Calculations on holes in WMo2Te2Se4 [P3m1] with HSE06+SOC yield a thermopower S with 1e+18 carriers/cm³ at 600 K of 614 uV/K, a thermopower S with 1e+19 carriers/cm³ at 600 K of 457 uV/K, a thermopower S with 1e+20 carriers/cm³ at 600 K of 259 uV/K and a thermopower S with 1e+21 carriers/cm³ at 600 K of 77 uV/K.
Calculations on HfZrS4 (hafnium zirconium sulfide) [P2/m, No. 10] with r2SCAN+rVV10 yield an enthalpy of formation of -1.88 eV/atom.
Calculations on ethanol (C2H6O) [Pc, No. 7] with r2SCAN+rVV10 yield a largest phonon frequency in the Brillouin zone of 3333 cm-1, a highest zone-centre LO frequency of 3333 cm-1, a phonon band centre of 1329 cm-1, a θD (from mean phonon frequency) of 2550 K, a largest phonon band gap of 1460 cm-1 and a vibrational zero-point energy of 247.2 meV atom⁻¹.
Calculations on AgGaPoSe [I212121] with r2SCAN+rVV10 yield a hole effective mass along a of 0.52 m0, an effective hole mass along the crystallographic c axis of 0.56 m0 and a m*h,b of 1.3 m0.
With r2SCAN+rVV10, we obtain for C12H12BrNO5 [P21, No. 4] a n(N 2p) per atom summed over filled states of 1.9, a centre of gravity of the occupied N 2p states with respect to the top of the valence band of -7.62 eV, a n(Br 4p) per atom summed over filled states of 5.0 and a centre of gravity of the occupied Br 4p states with respect to the top of the valence band of -2.06 eV.
Calculations on Na2WTe4O12 [C2/c, No. 15] (temperature: 300 K) with r2SCAN yield a wavenumber below which vibrational modes carry 50% of the heat current of 37 cm-1 and a wavenumber below which vibrational modes carry 90% of the heat current of 267 cm-1.
With r2SCAN+U, we obtain for KSrNpO4 (potassium strontium neptunium oxide) [I4mm, No. 107] a minimum Np–O interatomic distance of 2.00 angstrom, a minimum Sr–O interatomic distance of 2.45 angstrom and a minimum K–O interatomic distance of 2.51 angstrom.
Calculations on the Cmcm CrB(111)/Cmcm KCuO2(010) interface with r2SCAN+rVV10 with HSE06 band edges (remark: this method failed a lab check: a barrier's change between two metals on one substrate) yield a φBn of 1.66 eV and a φBp of 1.28 eV.
With r2SCAN, we obtain for Hf2ZrTiN4 (hafnium zirconium titanium nitride) [P2/m, No. 10] a n(Hf 5d) per atom summed over filled states of 2.3, an EF-referenced center of mass of the occupied Hf 5d partial DOS of -4.96 eV, a n(Zr 4d) per atom summed over filled states of 2.5, an EF-referenced center of mass of the occupied Zr 4d partial DOS of -4.44 eV, a n(Ti 3d) per atom summed over filled states of 2.6 and an EF-referenced center of mass of the occupied Ti 3d partial DOS of -3.23 eV.
Calculations on the (11-20) surface plane of Rh-Pd-In-Ga compound RhPd4In4Ga [R3m, No. 160] with r2SCAN (remark: on (11−20), next to Rh) yield a r²SCAN barrier height ΔE‡ for dissociating adsorbed H2 of 0.05 eV and a transition-state (TS) energy for H2 splitting at the r2SCAN level of -0.03 eV.
With rVV10, we obtain for alpha-GeS (uniaxial strain ε = +1.6% along [001]) an E_strained − E_unstrained of 0.379 meV atom⁻¹ and a uniaxial stress σ (positive in tension) of 0.337 GPa.
Calculations on the Ta-Mo compound TaMo8 [I4/mmm, No. 139] (at a pressure of 3 GPa) with r2SCAN yield a wavenumber of the lowest-lying optical phonon at the Brillouin zone centre (negative if imaginary) of 129.0 cm-1.
With PBEsol, we obtain for Ga2PSb [R3m, No. 160] (uniaxial strain ε = -1.2% along [0001]) an electronic density of states near the Fermi level (within about 0.2 eV) of 0.041 states/eV per atom, an E_strained − E_unstrained of 1.346 meV atom⁻¹ and a uniaxial stress σ (positive in tension) of -1.480 GPa.
Calculations on SbI2F6 [P-1, No. 2] with r2SCAN+rVV10 shifted to the HSE06 gap yield a refractive index at 589 nm in a direction 44° from the a axis of 1.60, a principal refractive index at 589 nm (43° from b) of 2.38 and a refractive index at 589 nm at 41° to the c axis of 3.00.
With r2SCAN, we obtain for a dilute solid solution of germanium in La28Pd11Ge (lanthanum palladium germanide) [Cm, No. 8] a dopant solution energy of -2.11 eV, an E_sol(dopant) at the solubility limit of 0.21 eV, an impurity relaxation volume Ω_rel of 5.4 Å3 and a solute-vacancy binding energy of -0.01 eV.
Calculations on Ti2Sn3O10 [Cmm2] with r2SCAN yield a C44 of 99.8 GPa, a C55 of 114 GPa and a C66 of 44.0 GPa.